First-principles data

tetragonal TlAlS2 in I4/mcm was studied in r²SCAN, where its magnetic moment equals 0.00 μB/formula unit.
CdZnSi2P4 in I-4 was studied in HSE, where its M_tot per f.u. equals 0.00 Bohr magnetons.